{"compound": "SbSe3", "space_group": "P21", "method": "r²SCAN+rVV10", "calculated least direct gap [eV]": 0.77}
{"compound": "Sr4Al6O12S", "space_group": "I-43m", "method": "r2SCAN meta-GGA", "remark": "signs depend on the cell's orientation", "piezoelectric strain coefficient (d14) [pC/N]": 16.8}